Calculated properties

HSE06 predicts that silver orthosilicate (P4₂/n, tetragonal) has a computed least direct gap of 2.41 eV and a computed band gap with spin-orbit coupling of 1.85 eV.
HSE06 predicts that LiSrAcS₃ (P2₁/m, monoclinic) has a computed least direct gap of 2.79 eV, a computed band gap with spin-orbit coupling of 2.75 eV and a computed least direct gap with spin-orbit coupling of 2.79 eV.
HSE06 predicts that RaSrCaMoO6 (F-43m) has a computed least direct gap of 3.49 eV, a computed band gap with spin-orbit coupling of 3.44 eV and a computed least direct gap with spin-orbit coupling of 3.49 eV.
HSE06 predicts that silicon monotelluride (R3m, rhombohedral) has a computed least direct gap of 0.37 eV.
r2SCAN gives Ag₃Ga₂AlSe₆ (I-4, tetragonal) a computed least direct gap of 1.13 eV.
r²SCAN+U gives Ba₄GdCo₃O₁₂ (Cm, monoclinic) a computed least direct gap of 0.84 eV.
HSE06 predicts that Hf₂ZrN₄ (Pnma, orthorhombic) has a computed least direct gap of 0.54 eV.
HSE06 gives Y₃AlO₆ (R-3, rhombohedral) a computed least direct gap of 6.39 eV.
r2SCAN gives inverse perovskite Sr₃GeO (Pnma, orthorhombic) a computed least direct gap of 0.61 eV.
HSE06 predicts that C17H13CuN3O6 (C2) has a computed least direct gap of 3.51 eV.
HSE06 predicts that olivine-type NaEuGeO₄ has a computed least direct gap of 3.55 eV.
HSE06 gives claudetite (arsenic(III) oxide) (P2₁/c, monoclinic) a computed least direct gap of 4.21 eV and a computed band gap with spin-orbit coupling of 3.97 eV. Experimentally, it has a band gap of 4.0 eV (monoclinic).
HSE06 gives Cs₂ZnSi₄ (Fddd, orthorhombic) a computed least direct gap of 1.96 eV and a computed band gap with spin-orbit coupling of 1.80 eV.
HSE06+D3 gives AuAlSnTe₄ (I-4, tetragonal) a computed least direct gap of 0.88 eV and an energy above competing phases of 37 meV/atom.
HSE06 gives Ag₃InTiTe₄ (P-43m, cubic) a computed least direct gap of 1.90 eV, a computed band gap with spin-orbit coupling of 1.65 eV and a computed least direct gap with spin-orbit coupling of 1.80 eV.
HSE06 predicts that Na₃Ag₃CoCl₈ (R-3m, rhombohedral) has a computed least direct gap of 3.91 eV.